HSE06 hybrid DFT gives rhombohedral Sr2Pd3O8 in R-3m a magnetic moment per formula unit of 0.00 μB.
r2SCAN meta-GGA predicts that tetragonal CaLaPd6 in P4/mmm has a magnetic moment per formula unit of 0.00 μB.